Computed values

Ag2 As1 S4 Tm1 (space group P2) by r²SCAN → unit cell volume (8 atoms) 169.0 Å³, volume per atom 21.12 Å³
ordered Sn₂Se₀.₅S₂.₅ (space group C2/m) by r2SCAN+rVV10 → unit cell volume 514.6 Å³, number of atoms in the cell 20